Computed values

Formula  Symmetry  System  Method  Remark  Result
tetragonal Fr2PdF4  P4/mmm, #123  -  r²SCAN + spin-orbit coupling  -  r2SCAN-calculated gap including spin-orbit effects 2.32 eV
tetragonal NbRh  P4/mmm, #123  +1.6% biaxial strain in (100), no Poisson relaxation  HSE06  -  density of states within about 0.2 eV of the Fermi energy 0.713 states/eV per atom; average Fermi velocity 7.004 10⁵ m/s; energy difference ΔE with respect to the unstrained lattice 14.43 meV per atom; mean in-plane stress (negative in compression) 8.912 GPa
orthorhombic TiMo5  Cmmm, #65  -  PBEsol  -  density of states within about 0.2 eV of the Fermi energy 0.468 states/eV per atom
MoSi2(110) contact on Si(111)  -  -  HSE06  an idealized interface; the same calculation in r2SCAN failed its lab check  n-type Schottky barrier ΦBn 0.44 eV; ΦBp 0.71 eV
CaF2  Fm-3m  vacancy of F next to a vacancy of F  HSE06  -  M_tot (q = +2) 0 μ_B; M_tot (q = +1) 1 μ_B; M_tot (q = 0) 0 μ_B; M_tot (q = -1) 1 μ_B
tetragonal Ba4AgP  P4/mmm, #123  -  r²SCAN  -  bare intraband plasma frequency ħω_p 2.13 eV; minimum principal-axis bare plasma energy ħω_p,min 1.66 eV; first (lowest) plasmon energy 8.33 eV; solar absorptance of an opaque sample 60 %; visible light transmittance of a 10 nm film 60 %; hyperbolic bandwidth 0.00 eV
orthorhombic Ag2GeS3  Cmc21, #36  electron transport  r²SCAN + spin-orbit coupling  -  Seebeck coefficient at 900 K and a carrier concentration of 1e+18 cm⁻³ -425 μV/K; Seebeck coefficient at 900 K and a carrier concentration of 1e+19 cm⁻³ -244 μV/K; Seebeck coefficient at 900 K and a carrier concentration of 1e+20 cm⁻³ -96 μV/K
amorphous GeO2-TeO2 (molar ratio 22:78)  -  -  r²SCAN+rVV10  a learned potential made the glass  mass density 5.320 g/cm³; modulus of elasticity 48.380 GPa; mean cation coordination number 4.175; mean nearest-neighbour bond distance 1.922 Å; E_form -1.221 eV per atom
monoclinic Eu(OH)I  C2/m, #12  -  r²SCAN  -  calculated lowest direct bandgap 0.87 eV; calculated band gap with SOC 0.62 eV
orthorhombic YbCoC2  Amm2, #38  -  r²SCAN  -  shear modulus 96.8 GPa; modulus of elasticity 240 GPa; ν 0.24; ρ 9.09 g/cm³; bulk modulus B 140 GPa; universal elastic anisotropy index 0.65
orthorhombic Ba2CuO3  Immm, #71  Hf incorporated on the Cu sublattice, substituted fraction x = 1/5  vdW-DF3-opt2  -  density of states within about 0.4 eV of the Fermi energy 0.105 states/eV per atom
monoclinic Sc4GeBiSe2  P2/m, #10  -  r²SCAN  -  C46 14.8 GPa
tetragonal CaAg2Zn4  I4/mmm, #139  -  r²SCAN  -  avg. Bader vol. (Ca) 13.8 Å3; avg. Bader vol. (Ag) 19.5 Å3; avg. Bader vol. (Zn) 17.2 Å3
amorphous B79C7H14 (density 1.928 g/cm³)  -  -  r²SCAN+rVV10  a learned potential made the glass  modulus of elasticity 222.138 GPa; mean coordination number 5.711; mean nearest-neighbour bond distance 1.771 Å; E_form 0.185 eV per atom; hydrostatic pressure P -2.356 GPa
ScIn5N6  P31m  As substituting for N (site 2 of 3), 1 in 18  N12  -  substitution energy E_sub 1.15 eV
orthorhombic La3Rh2Pd2Ge4  Immm, #71  -  r²SCAN  -  calculated band gap Eg 0.00 eV
monoclinic CaSnF6  C2/m, #12  -  r²SCAN  without LO-TO splitting  highest phonon wavenumber at q = 0 (without LO–TO splitting) 629 cm^-1
cubic Cs2KScBr6  Fm-3m, #225  -  r²SCAN+rVV10  -  highest-frequency Br NQR line 37.8 MHz
tetragonal TaPd6Ga  P4/mmm, #123  -  r²SCAN  -  magnitude of CQ(Ga) 1.79 MHz; highest-frequency Ga NQR line 0.896 MHz
PbMn5Cl12  C2/m  -  r²SCAN+U+rVV10  -  μ_0M_s 0.13 T
monoclinic AgPdO2  P2/m, #10  -  r²SCAN + spin-orbit coupling  The undoped crystal's own electrons and holes change the coefficient by 10 μV/K or more up to 10¹⁸ per cm³ at 300 K, up to 10²⁰ at 600 K and up to 10²¹ at 900 K, and the second set's often at heavier doping and lower temperature too. Those values, of which some even have their sign reversed, hang on the gap, and on giving electrons and holes the same relaxation time. r2SCAN usually makes a gap too narrow. HSE06 gives these bands a gap of 1.23 eV  Seebeck coefficient along the maximum-conductivity direction at zero doping and T = 300 K -209 μV/K; Seebeck coefficient along the maximum-conductivity direction at zero doping and T = 600 K -148 μV/K; Seebeck coefficient along the maximum-conductivity direction at zero doping and T = 900 K -135 μV/K; intrinsic thermopower along the second most conductive direction at 300 K -256 μV/K; intrinsic thermopower along the second most conductive direction at 600 K -164 μV/K; intrinsic thermopower along the second most conductive direction at 900 K -151 μV/K
rhombohedral La2OSeF2  R-3m, #166  electron transport  HSE06 + spin-orbit coupling  -  Seebeck coefficient at 300 K and a carrier concentration of 1e+18 cm⁻³ -576 μV/K; Seebeck coefficient at 300 K and a carrier concentration of 1e+19 cm⁻³ -377 μV/K; Seebeck coefficient at 300 K and a carrier concentration of 1e+20 cm⁻³ -181 μV/K; Seebeck coefficient at 300 K and a carrier concentration of 1e+21 cm⁻³ -36 μV/K
monoclinic Ca4SiN4  P21/c, #14  -  r²SCAN shifted to the HSE06 gap  -  RI (long-wavelength limit) 2.23; high-frequency relative permittivity 4.99; refractive index n (λ = 589 nm) 2.37; Δn(λ → ∞) 0.068; birefringence value (Δn) at λ = 589 nm 0.101; photon energy hν at the 1 per micron onset of direct absorption 2.84 eV
tetragonal LaCo2B2  I4/mmm, #139  at p = 3 GPa  r²SCAN  -  volume strain εV -2.039 %